Computed values

## La4As2PSe in #10
r2SCAN+rVV10 results
Vzz(P): 0.41 ×10²¹ V/m²
asymmetry parameter η of the P EFG tensor: 0.73
Vzz(Se): -1.07 ×10²¹ V/m²
asymmetry parameter η of the Se EFG tensor: 1

## YMgGa in P-62m
r2SCAN meta-GGA results
Vzz(Y): 6.26 ×10²¹ V/m²
asymmetry parameter η of the Y EFG tensor: 0.89
Vzz(Mg): -0.33 ×10²¹ V/m²
asymmetry parameter η of the Mg EFG tensor: 0.86
unsigned quadrupole coupling constant (QCC) of Mg: 1.60 MHz
highest nuclear quadrupole resonance frequency of magnesium: 0.432 MHz